## Co3TiO8 in P63mc
HSE06 hybrid DFT results
max. abs. magnetic moment per Co atom (within atomic spheres): 1.00 μB
max. abs. magnetic moment per O atom (within atomic spheres): 0.14 μB